When monoclinic Cs2SiTe3 [C2/m] is calculated with r2SCAN, the net magnetic moment is 0.00 μB/formula unit.
When triclinic NOCl2 [P-1] is calculated with r2SCAN+D3, the net magnetic moment is 0.00 μB/formula unit.